{"compound": "F₄HKOTe", "space_group": "P2₁", "system": "electrons", "method": "HSE06 + spin-orbit coupling", "Seebeck coefficient at 600 K (doping 1e+18 per cm³) [μV/K]": -654, "Seebeck coefficient at 600 K (doping 1e+19 per cm³) [μV/K]": -456, "Seebeck coefficient at 600 K (doping 1e+20 per cm³) [μV/K]": -263, "Seebeck coefficient at 600 K (doping 1e+21 per cm³) [μV/K]": -101}
{"compound": "In₂S₂Se₂Sr", "space_group": "Cccm", "system": "electrons", "method": "r2SCAN + spin-orbit coupling", "Seebeck coefficient at 600 K (doping 1e+18 per cm³) [μV/K]": -571, "Seebeck coefficient at 600 K (doping 1e+19 per cm³) [μV/K]": -378, "Seebeck coefficient at 600 K (doping 1e+20 per cm³) [μV/K]": -206, "Seebeck coefficient at 600 K (doping 1e+21 per cm³) [μV/K]": -64}
{"compound": "Ag₂GeO₃", "space_group": "Cmc2₁", "system": "holes", "method": "HSE06 + spin-orbit coupling", "Seebeck coefficient at 600 K (doping 1e+18 per cm³) [μV/K]": 722, "Seebeck coefficient at 600 K (doping 1e+19 per cm³) [μV/K]": 524, "Seebeck coefficient at 600 K (doping 1e+20 per cm³) [μV/K]": 330, "Seebeck coefficient at 600 K (doping 1e+21 per cm³) [μV/K]": 164}
{"compound": "CaAl2Si2", "space_group": "P-3m1", "system": "electrons", "method": "r2SCAN + spin-orbit coupling", "remark": "The undoped crystal's own electrons and holes change the coefficient by 10 μV/K or more up to 10²⁰ per cm³ at 300 K, up to 10²⁰ at 600 K and up to 10²¹ at 900 K, and the second set's often at heavier doping and lower temperature too. Those values hang on the overlap, and on giving electrons and holes the same relaxation time. r2SCAN can close a real gap. HSE06 gives these bands no gap", "Seebeck coefficient at 600 K (doping 1e+18 per cm³) [μV/K]": -35, "Seebeck coefficient at 600 K (doping 1e+19 per cm³) [μV/K]": -36, "Seebeck coefficient at 600 K (doping 1e+20 per cm³) [μV/K]": -44, "Seebeck coefficient at 600 K (doping 1e+21 per cm³) [μV/K]": -52}
{"compound": "KPrS₂", "space_group": "R3̄m", "system": "holes", "method": "DFT-HSE06", "Seebeck coefficient at 600 K (doping 1e+18 per cm³) [μV/K]": 681, "Seebeck coefficient at 600 K (doping 1e+19 per cm³) [μV/K]": 484, "Seebeck coefficient at 600 K (doping 1e+20 per cm³) [μV/K]": 292, "Seebeck coefficient at 600 K (doping 1e+21 per cm³) [μV/K]": 145}
{"compound": "C₂H₃KN₈O₂", "space_group": "P1̄", "system": "electrons", "method": "r2SCAN + spin-orbit coupling", "Seebeck coefficient at 600 K (doping 1e+18 per cm³) [μV/K]": -709, "Seebeck coefficient at 600 K (doping 1e+19 per cm³) [μV/K]": -510, "Seebeck coefficient at 600 K (doping 1e+20 per cm³) [μV/K]": -312, "Seebeck coefficient at 600 K (doping 1e+21 per cm³) [μV/K]": -116}
{"compound": "InO₆SbZn₂", "space_group": "R3", "system": "electrons", "method": "r2SCAN + spin-orbit coupling", "Seebeck coefficient at 600 K (doping 1e+18 per cm³) [μV/K]": -396, "Seebeck coefficient at 600 K (doping 1e+19 per cm³) [μV/K]": -206, "Seebeck coefficient at 600 K (doping 1e+20 per cm³) [μV/K]": -67}
{"compound": "BiIrSe", "space_group": "P2₁3", "system": "electrons", "method": "r2SCAN + spin-orbit coupling", "remark": "The undoped crystal's own electrons and holes change the coefficient by 10 μV/K or more up to 10¹⁸ per cm³ at 600 K and up to 10¹⁹ at 900 K, and the second set's often at heavier doping and lower temperature too. Those values hang on the gap, and on giving electrons and holes the same relaxation time. r2SCAN usually makes a gap too narrow. HSE06 gives these bands a gap of 1.00 eV", "Seebeck coefficient at 600 K (doping 1e+18 per cm³) [μV/K]": -551, "Seebeck coefficient at 600 K (doping 1e+19 per cm³) [μV/K]": -430, "Seebeck coefficient at 600 K (doping 1e+20 per cm³) [μV/K]": -244, "Seebeck coefficient at 600 K (doping 1e+21 per cm³) [μV/K]": -114}
{"compound": "half-Heusler HfPdSn", "system": "electrons", "method": "HSE06 + spin-orbit coupling", "Seebeck coefficient at 600 K (doping 1e+18 per cm³) [μV/K]": -421, "Seebeck coefficient at 600 K (doping 1e+19 per cm³) [μV/K]": -410, "Seebeck coefficient at 600 K (doping 1e+20 per cm³) [μV/K]": -222, "Seebeck coefficient at 600 K (doping 1e+21 per cm³) [μV/K]": -74}
{"compound": "Li5Pt2H9", "space_group": "I4/mcm", "system": "electrons", "method": "r2SCAN + spin-orbit coupling", "remark": "The undoped crystal's own electrons and holes change the coefficient by 10 μV/K or more up to 10¹⁸ per cm³ at 300 K, up to 10¹⁹ at 600 K and up to 10²⁰ at 900 K, and the second set's often at heavier doping and lower temperature too. Those values hang on the gap, and on giving electrons and holes the same relaxation time. r2SCAN usually makes a gap too narrow. HSE06 gives these bands a gap of 0.78 eV", "Seebeck coefficient at 600 K (doping 1e+18 per cm³) [μV/K]": -125, "Seebeck coefficient at 600 K (doping 1e+19 per cm³) [μV/K]": -170, "Seebeck coefficient at 600 K (doping 1e+20 per cm³) [μV/K]": -110}
{"compound": "Sr2PN3", "space_group": "Cmce", "system": "electrons", "method": "HSE06 + spin-orbit coupling", "Seebeck coefficient at 600 K (doping 1e+18 per cm³) [μV/K]": -566, "Seebeck coefficient at 600 K (doping 1e+19 per cm³) [μV/K]": -370, "Seebeck coefficient at 600 K (doping 1e+20 per cm³) [μV/K]": -197, "Seebeck coefficient at 600 K (doping 1e+21 per cm³) [μV/K]": -72}
{"compound": "AuNa₃O₂", "space_group": "P4₂/mnm", "system": "electrons", "method": "r2SCAN + spin-orbit coupling", "Seebeck coefficient at 600 K (doping 1e+18 per cm³) [μV/K]": -649, "Seebeck coefficient at 600 K (doping 1e+19 per cm³) [μV/K]": -452, "Seebeck coefficient at 600 K (doping 1e+20 per cm³) [μV/K]": -262, "Seebeck coefficient at 600 K (doping 1e+21 per cm³) [μV/K]": -115}
{"compound": "N₁₁Si₆Y₃", "space_group": "P4bm", "system": "electrons", "method": "r2SCAN + spin-orbit coupling", "Seebeck coefficient at 600 K (doping 1e+18 per cm³) [μV/K]": -727, "Seebeck coefficient at 600 K (doping 1e+19 per cm³) [μV/K]": -529, "Seebeck coefficient at 600 K (doping 1e+20 per cm³) [μV/K]": -331, "Seebeck coefficient at 600 K (doping 1e+21 per cm³) [μV/K]": -137}
{"compound": "Ho₂O₆S", "space_group": "C2/c", "system": "electrons", "method": "r2SCAN + spin-orbit coupling", "Seebeck coefficient at 600 K (doping 1e+18 per cm³) [μV/K]": -612, "Seebeck coefficient at 600 K (doping 1e+19 per cm³) [μV/K]": -414, "Seebeck coefficient at 600 K (doping 1e+20 per cm³) [μV/K]": -224, "Seebeck coefficient at 600 K (doping 1e+21 per cm³) [μV/K]": -67}
{"compound": "AuSnY", "space_group": "P6₃mc", "system": "holes", "method": "HSE06 + spin-orbit coupling", "Seebeck coefficient at 600 K (doping 1e+18 per cm³) [μV/K]": -20, "Seebeck coefficient at 600 K (doping 1e+19 per cm³) [μV/K]": -19, "Seebeck coefficient at 600 K (doping 1e+20 per cm³) [μV/K]": -12, "Seebeck coefficient at 600 K (doping 1e+21 per cm³) [μV/K]": 11}
{"compound": "B₂Ba₂O₆Sr", "space_group": "C2/m", "system": "electrons", "method": "HSE06 + spin-orbit coupling", "Seebeck coefficient at 600 K (doping 1e+18 per cm³) [μV/K]": -530, "Seebeck coefficient at 600 K (doping 1e+19 per cm³) [μV/K]": -333, "Seebeck coefficient at 600 K (doping 1e+20 per cm³) [μV/K]": -152, "Seebeck coefficient at 600 K (doping 1e+21 per cm³) [μV/K]": -43}
{"compound": "AgBiCr₄O₁₄", "space_group": "I4", "system": "electrons", "method": "r2SCAN + spin-orbit coupling", "remark": "The electrons are so heavy that they may hop rather than move in bands, which the calculation assumes", "Seebeck coefficient at 600 K (doping 1e+18 per cm³) [μV/K]": -806, "Seebeck coefficient at 600 K (doping 1e+19 per cm³) [μV/K]": -608, "Seebeck coefficient at 600 K (doping 1e+20 per cm³) [μV/K]": -410, "Seebeck coefficient at 600 K (doping 1e+21 per cm³) [μV/K]": -213}
{"compound": "InS₃Si", "space_group": "P3̄1m", "system": "electrons", "method": "r2SCAN + spin-orbit coupling", "Seebeck coefficient at 600 K (doping 1e+18 per cm³) [μV/K]": -406, "Seebeck coefficient at 600 K (doping 1e+19 per cm³) [μV/K]": -220, "Seebeck coefficient at 600 K (doping 1e+20 per cm³) [μV/K]": -116, "Seebeck coefficient at 600 K (doping 1e+21 per cm³) [μV/K]": -77}
{"compound": "IrPTe", "space_group": "P2₁3", "system": "holes", "method": "HSE06 + spin-orbit coupling", "Seebeck coefficient at 600 K (doping 1e+18 per cm³) [μV/K]": 618, "Seebeck coefficient at 600 K (doping 1e+19 per cm³) [μV/K]": 421, "Seebeck coefficient at 600 K (doping 1e+20 per cm³) [μV/K]": 232, "Seebeck coefficient at 600 K (doping 1e+21 per cm³) [μV/K]": 87}
{"compound": "PtSe2", "space_group": "R-3m", "system": "holes", "method": "r2SCAN + spin-orbit coupling", "remark": "The undoped crystal's own electrons and holes change the coefficient by 10 μV/K or more up to 10¹⁹ per cm³ at 600 K and up to 10²⁰ at 900 K, and the second set's often at heavier doping and lower temperature too. Those values, of which some even have their sign reversed, hang on the gap, and on giving electrons and holes the same relaxation time. r2SCAN usually makes a gap too narrow. HSE06 gives these bands a gap of 0.76 eV", "Seebeck coefficient at 600 K (doping 1e+18 per cm³) [μV/K]": -142, "Seebeck coefficient at 600 K (doping 1e+19 per cm³) [μV/K]": 352, "Seebeck coefficient at 600 K (doping 1e+20 per cm³) [μV/K]": 274, "Seebeck coefficient at 600 K (doping 1e+21 per cm³) [μV/K]": 99}
{"compound": "Bi₂CaSrZn", "space_group": "Cmc2₁", "system": "electrons", "method": "HSE06 + spin-orbit coupling", "Seebeck coefficient at 600 K (doping 1e+18 per cm³) [μV/K]": -21, "Seebeck coefficient at 600 K (doping 1e+19 per cm³) [μV/K]": -33, "Seebeck coefficient at 600 K (doping 1e+20 per cm³) [μV/K]": -84, "Seebeck coefficient at 600 K (doping 1e+21 per cm³) [μV/K]": -31}
{"compound": "SrTiO3", "space_group": "P21/m", "system": "electrons", "method": "r2SCAN + spin-orbit coupling", "remark": "The electrons are so heavy that they may hop rather than move in bands, which the calculation assumes", "Seebeck coefficient at 600 K (doping 1e+18 per cm³) [μV/K]": -820, "Seebeck coefficient at 600 K (doping 1e+19 per cm³) [μV/K]": -622, "Seebeck coefficient at 600 K (doping 1e+20 per cm³) [μV/K]": -424, "Seebeck coefficient at 600 K (doping 1e+21 per cm³) [μV/K]": -230}
{"compound": "alpha-INZr", "space_group": "Pmmn", "system": "holes", "method": "HSE06 + spin-orbit coupling", "Seebeck coefficient at 600 K (doping 1e+18 per cm³) [μV/K]": 548, "Seebeck coefficient at 600 K (doping 1e+19 per cm³) [μV/K]": 353, "Seebeck coefficient at 600 K (doping 1e+20 per cm³) [μV/K]": 188, "Seebeck coefficient at 600 K (doping 1e+21 per cm³) [μV/K]": 115}
{"compound": "AsBiSe₂Te", "space_group": "R3m", "system": "holes", "method": "HSE06 + spin-orbit coupling", "Seebeck coefficient at 600 K (doping 1e+18 per cm³) [μV/K]": 119, "Seebeck coefficient at 600 K (doping 1e+19 per cm³) [μV/K]": 364, "Seebeck coefficient at 600 K (doping 1e+20 per cm³) [μV/K]": 220, "Seebeck coefficient at 600 K (doping 1e+21 per cm³) [μV/K]": 81}
{"compound": "ZnH4C4O4", "space_group": "C2/c", "system": "electrons", "method": "HSE06 + spin-orbit coupling", "Seebeck coefficient at 600 K (doping 1e+18 per cm³) [μV/K]": -798, "Seebeck coefficient at 600 K (doping 1e+19 per cm³) [μV/K]": -599, "Seebeck coefficient at 600 K (doping 1e+20 per cm³) [μV/K]": -401, "Seebeck coefficient at 600 K (doping 1e+21 per cm³) [μV/K]": -203}
{"compound": "AgBaF₆Rh", "space_group": "P312", "system": "electrons", "method": "r2SCAN + spin-orbit coupling", "remark": "The electrons are so heavy that they may hop rather than move in bands, which the calculation assumes", "Seebeck coefficient at 600 K (doping 1e+18 per cm³) [μV/K]": -814, "Seebeck coefficient at 600 K (doping 1e+19 per cm³) [μV/K]": -615, "Seebeck coefficient at 600 K (doping 1e+20 per cm³) [μV/K]": -417, "Seebeck coefficient at 600 K (doping 1e+21 per cm³) [μV/K]": -218}
{"compound": "Cu₂Se₄SiSr", "space_group": "I222", "system": "holes", "method": "HSE06 + spin-orbit coupling", "Seebeck coefficient at 600 K (doping 1e+18 per cm³) [μV/K]": 470, "Seebeck coefficient at 600 K (doping 1e+19 per cm³) [μV/K]": 276, "Seebeck coefficient at 600 K (doping 1e+20 per cm³) [μV/K]": 110}
{"compound": "NbPd₂Sn₂Y", "space_group": "Pmn2₁", "system": "holes", "method": "r2SCAN + spin-orbit coupling", "remark": "The undoped crystal's own electrons and holes change the coefficient by 10 μV/K or more up to 10¹⁹ per cm³ at 600 K and up to 10²⁰ at 900 K, and the second set's often at heavier doping and lower temperature too. Those values, of which some even have their sign reversed, hang on the gap, and on giving electrons and holes the same relaxation time. HSE06 gives these bands a gap of 0.54 eV", "Seebeck coefficient at 600 K (doping 1e+18 per cm³) [μV/K]": 6, "Seebeck coefficient at 600 K (doping 1e+19 per cm³) [μV/K]": 388, "Seebeck coefficient at 600 K (doping 1e+20 per cm³) [μV/K]": 281, "Seebeck coefficient at 600 K (doping 1e+21 per cm³) [μV/K]": 128}
{"compound": "Bi₂CaTe₄", "space_group": "R3̄m", "system": "electrons", "method": "r2SCAN + spin-orbit coupling", "remark": "The undoped crystal's own electrons and holes change the coefficient by 10 μV/K or more up to 10¹⁸ per cm³ at 300 K, up to 10¹⁹ at 600 K and up to 10¹⁹ at 900 K, and the second set's often at heavier doping and lower temperature too. Those values hang on the gap, and on giving electrons and holes the same relaxation time. r2SCAN usually makes a gap too narrow. HSE06 gives these bands a gap of 0.16 eV", "Seebeck coefficient at 600 K (doping 1e+18 per cm³) [μV/K]": -77, "Seebeck coefficient at 600 K (doping 1e+19 per cm³) [μV/K]": -129, "Seebeck coefficient at 600 K (doping 1e+20 per cm³) [μV/K]": -88}
{"compound": "B₃LaMgO₇", "space_group": "Cmme", "system": "electrons", "method": "r2SCAN + spin-orbit coupling", "Seebeck coefficient at 600 K (doping 1e+18 per cm³) [μV/K]": -767, "Seebeck coefficient at 600 K (doping 1e+19 per cm³) [μV/K]": -569, "Seebeck coefficient at 600 K (doping 1e+20 per cm³) [μV/K]": -370, "Seebeck coefficient at 600 K (doping 1e+21 per cm³) [μV/K]": -169}
{"compound": "Ag₂F₇GaMg weberite", "system": "electrons", "method": "r2SCAN + spin-orbit coupling", "Seebeck coefficient at 600 K (doping 1e+18 per cm³) [μV/K]": -504, "Seebeck coefficient at 600 K (doping 1e+19 per cm³) [μV/K]": -308, "Seebeck coefficient at 600 K (doping 1e+20 per cm³) [μV/K]": -132}
{"compound": "Ag₂GeHgSTe₃", "space_group": "Cm", "system": "electrons", "method": "r2SCAN + spin-orbit coupling", "remark": "The undoped crystal's own electrons and holes change the coefficient by 10 μV/K or more up to 10¹⁸ per cm³ at 600 K and up to 10¹⁹ at 900 K, and the second set's often at heavier doping and lower temperature too. Those values hang on the gap, and on giving electrons and holes the same relaxation time. r2SCAN usually makes a gap too narrow. HSE06 gives these bands a gap of 0.62 eV", "Seebeck coefficient at 600 K (doping 1e+18 per cm³) [μV/K]": -254, "Seebeck coefficient at 600 K (doping 1e+19 per cm³) [μV/K]": -269, "Seebeck coefficient at 600 K (doping 1e+20 per cm³) [μV/K]": -138}